formula, symmetry, theory, magnetisation [T], spin polarisation at Fermi level [%]
Tl₃CrSb₃S₈, "R3̄m, rhombohedral", r2SCAN+rVV10, 0.062, 83